First-principles data

[r²SCAN+U] Cu5O6 (space group P2/m): net magnetic moment = 0.00 μB/atom
[r²SCAN] Y₂CoRhC (space group P4/mmm) (remark: metallic, and in good metals electrons carry most of the heat): bulk over shear modulus = 2.04, longitudinal sound speed = 5.48 km/s, transverse sound speed = 2.99 km/s, mean sound speed = 3.33 km/s, Debye temperature = 383 K, minimum lattice thermal conductivity = 0.95 W/(m K)
[r²SCAN] Ta₃Cd₂N (space group P4₁32): bulk modulus = 203 GPa
[spin-polarised G0W0 from r²SCAN (with r²SCAN+U's spin-orbit coupling added)] Mn₃Nb₆O₁₁ (space group P-3m1), start: r²SCAN: band gap by G0W0 from r2SCAN with spin-orbit coupling = 1.11 eV, splitting of the conduction edge between the spins by G0W0 from r2SCAN with spin-orbit coupling = 0.00 eV, margin from the conduction edge up to the lowest empty d level by G0W0 from r2SCAN with spin-orbit coupling = 0.00 eV